K5AgO2S [P4/mmm], potassium vacancy (VK), site 1a at 0 0 0 / r²SCAN+rVV10 with HSE06 band edges (remark: further charges may be stable) / zero phonon line (electron capture at charge 0) 1.90 eV / relaxation energy (electron capture at charge 0) 0.63 eV / mean phonon energy (electron capture at charge 0) 59 meV / lower bound on the Huang Rhys factor (electron capture at charge 0) 10.7 / classical barrier to nonradiative capture (electron capture at charge 0) 0.64 eV / emission peak if radiative (electron capture at charge 0) 1.27 eV